Calculated properties

We ran DFT (r2SCAN) on the 155Gd Mössbauer spectrum of Gd3Bi5O12 (space group I-43m) and found that its isomer shift δ at the Gd site referred to a source embedded in SmPd3 is 0.53 mm/s, its e²qQ for Gd is -8.00 mm/s, its zz component of the Gd electric-field-gradient tensor in its principal axis system is -18.2 ×10²¹ V/m² and its gadolinium electric field gradient (EFG) asymmetry parameter is 0.00.

When the 155Gd nuclear gamma resonance (NGR) spectrum of rhombohedral GdLaO2 (space group R-3m) is calculated with DFT (r2SCAN), the isomer shift δ at the Gd site referred to a source embedded in SmPd3 is 0.60 mm/s, the e²qQ for Gd is 3.89 mm/s, the zz component of the Gd electric-field-gradient tensor in its principal axis system is 8.84 ×10²¹ V/m² and the gadolinium electric field gradient (EFG) asymmetry parameter is 0.02.